AgBSe2 (space group P-1, No. 2)
functional: r2SCAN+rVV10
bulk modulus: 20 GPa

GaZr (space group Cmcm, No. 63)
functional: r2SCAN
bulk modulus: 122 GPa

C2NOTi4 (space group R-3m, No. 166)
functional: r2SCAN
bulk modulus: 257 GPa

LaRh2TiZn (space group I-4m2, No. 119)
functional: PBEsol
bulk modulus: 123 GPa

Ta5Mo (space group C2/m)
functional: r2SCAN
bulk modulus: 212 GPa

Cu3Hf (space group Pm-3m, No. 221)
functional: rVV10
bulk modulus: 126 GPa

BiInS3 (space group P2_1/m, No. 11)
functional: r2SCAN+rVV10
bulk modulus: 41 GPa

CdHg2S2Se (space group Cmc2_1, No. 36)
functional: PET-MAD-S 1.6 (machine-learned potential)
bulk modulus: 53 GPa

La8RuZn2 (space group C2/m)
functional: r2SCAN
bulk modulus: 30 GPa

F3NiO (space group P-1, No. 2)
functional: r2SCAN+U+rVV10
bulk modulus: 29 GPa

Mg(VO)2(PO4)2·4H2O (space group I4/m)
functional: r2SCAN+U
bulk modulus: 80 GPa

ScMo2 (space group P63/mmc)
functional: r2SCAN
bulk modulus: 165 GPa

silver bismuth disulfide (space group R-3m, No. 166)
functional: r2SCAN
bulk modulus: 68 GPa

C3Nb2Zr (space group Immm, No. 71)
functional: r2SCAN
bulk modulus: 284 GPa

AsO6PSn (space group P312, No. 149)
functional: HSE06
bulk modulus: 144 GPa

SSeY (space group P2_1/c, No. 14)
functional: r2SCAN
bulk modulus: 78 GPa

Sn3CdS4 (space group Pm-3m)
functional: LDA
bulk modulus: 68 GPa

ilmenite CdSnO3 (space group R-3)
functional: r2SCAN
bulk modulus: 152 GPa
expt.: CdSnO3 (phase not stated): bulk modulus 185 GPa

Mg2Pd5Sn (space group Pbam, No. 55)
functional: r2SCAN
bulk modulus: 136 GPa

Lu4O (space group Pm-3m, No. 221)
functional: MACE-MPA-0 (machine-learned potential)
bulk modulus: 61 GPa

CaO6PtRh (space group P-31c, No. 163)
functional: r2SCAN
bulk modulus: 109 GPa

Hf2ZrSi2 (space group P4/mbm)
functional: r2SCAN
bulk modulus: 144 GPa

body-centered cubic elemental mercury
functional: r2SCAN
bulk modulus: 19 GPa
expt.: Hg (solid, R-3m): bulk modulus 38.2 GPa (isothermal)

hausmannite (trimanganese tetroxide)
functional: BLYP, Reuss's bound, as under hydrostatic pressure
bulk modulus: 96 GPa
expt.: bulk modulus 137.4 GPa

PtAg (space group P-6m2)
functional: r2SCAN
bulk modulus: 181 GPa

Ir2La3Pd2Si4 (space group Immm, No. 71)
functional: r2SCAN
bulk modulus: 128 GPa

O4SeTe (space group Pmc2_1, No. 26)
functional: r2SCAN+rVV10
bulk modulus: 38 GPa

Cu2Ga2SSe3 (space group C2, No. 5)
functional: r2SCAN
bulk modulus: 73 GPa

Cl9Na2O2Pr4 (space group P2_1/m, No. 11)
functional: r2SCAN
bulk modulus: 35 GPa

iron digermanide (space group Fm-3m, No. 225)
functional: r2SCAN
bulk modulus: 84 GPa

NiTiZr2 (space group P4/mmm, No. 123)
functional: LDA
bulk modulus: 134 GPa

boron nitride (space group F-43m, No. 216)
functional: r2SCAN
bulk modulus: 392 GPa
expt.: bulk modulus 400 GPa (zinc blende, 300 K, adiabatic, derived from elastic constants)